Crystal & Space group & Method & net magnetization [μ_B/atom] \\
\hline
orthorhombic Co$_{6}$InMn$_{5}$ & #65 & BEEF-vdW & 1.67 \\